{"formula": "Ni5PdAl6", "sg": "Cmmm", "xc": "r²SCAN", "nickel 3d density of states at the Fermi energy per eV per nickel atom": 0.46, "palladium 4d density of states at the Fermi energy per eV per palladium atom": 0.18, "aluminum 3p density of states at the Fermi energy per eV per aluminum atom": 0.24}
{"formula": "AuCu I", "xc": "HSE12", "calculated VBM–CBM gap [eV]": 0.00}
{"formula": "Ca2AgGa4Al3", "sg": "P-4m2", "xc": "r²SCAN", "mean imaginary part of the interband dielectric function from 800 to 2500 nm": 28}
{"formula": "Sn2(PO4)Cl", "sg": "P-1", "xc": "r2SCAN+rVV10", "K0 [GPa]": 20}
{"formula": "Ba2HgTeO6", "sg": "C2/m", "xc": "r2SCAN + spin-orbit coupling", "r²SCAN energy gap with spin-orbit interaction [eV]": 1.32}
{"formula": "BaMgGaSn2", "sg": "I-4m2", "xc": "r²SCAN", "unscreened intraband plasma energy [eV]": 3.90, "minimum unscreened ħω_p over polarizations [eV]": 3.21, "ħω of the lowest plasmon [eV]": 11.52, "solar absorptance αs (opaque) [%]": 45, "visible light transmittance of a 10 nm film [%]": 18, "energy width ΔE of the hyperbolic window [eV]": 0.00}
{"formula": "Pb2GeHgTe4", "sg": "Cmmm", "case": "cell parameters taken from Pb2SnHgTe4", "xc": "r²SCAN", "mean density of states in a window of roughly ±0.2 eV centred on EF [states/eV per atom]": 0.335}
{"formula": "Cs2Au2SnS4", "sg": "Fddd", "case": "hole carriers", "xc": "HSE06 + spin-orbit coupling", "maximum S²σ/τ at 300 K [×10¹⁰ W/(m K² s)]": 11, "maximum S²σ/τ at 600 K [×10¹⁰ W/(m K² s)]": 18, "maximum S²σ/τ at 900 K [×10¹⁰ W/(m K² s)]": 19}
{"formula": "Cs2AuAs", "sg": "Cmcm", "xc": "PBEsol+D3(BJ)", "remark": "doubtful: it relaxed to a cell whose proportions differ from the given one's by over 8%", "lowest optical phonon frequency at Γ (imaginary shown as negative) [1/cm]": 47.29}
{"formula": "HfTa5Mo6", "sg": "Immm", "xc": "r²SCAN", "N(EF) including spin-orbit coupling [per eV per atom]": 0.84}
{"formula": "Ac2O3", "sg": "P-3m1", "case": "under biaxial strain of -3% in the (0001) plane", "xc": "OFR2", "me* [m_e]": 0.32}
{"formula": "Cs2TlCuVTe4", "sg": "P212121", "xc": "r²SCAN", "absolute ratio of negative- to positive-Grüneisen mode contributions to thermal expansion at 300 K, calculated with r²SCAN [%]": 0.00}
{"formula": "Sc2PbSnO6", "sg": "R3", "xc": "HISS+SOC", "calculated direct gap Eg,dir [eV]": 3.961}
{"formula": "ScRhSb", "sg": "F-43m", "xc": "PBEsol + spin-orbit coupling", "superconducting energy gap [meV]": 0.079, "London penetration depth λL [nm]": 56, "coherence length [nm]": 720, "renormalized Sommerfeld coefficient γ0(1 + λep) [mJ/(K² mol of formula units)]": 9.3, "density of states at the Fermi level for both spins [per eV per atom]": 0.92, "ħω_p [eV]": 4.2}
{"formula": "FrK2Ho(PO4)2", "sg": "P-3m1", "xc": "r²SCAN", "remark": "4f levels left out", "formation energy relative to the convex hull [meV atom⁻¹]": 0.0, "calculated density [g/cc]": 4.88, "ΔHf (incl. SOC) [eV/atom]": -2.811}
{"formula": "TaPd6Te", "sg": "P4/mmm", "xc": "r²SCAN", "N(EF) including spin-orbit coupling [per eV per atom]": 0.46}